First-principles data

Calculations on Nd3ZnO (space group Cmcm) with r2SCAN, for the best-conducting or the mean polarisation (remark: above a zero of ε1 at 0.66 eV that is too damped to count) yield an energy ħω_pl of the lowest plasma resonance (highest-conductivity or mean polarisation) of 12.34 eV.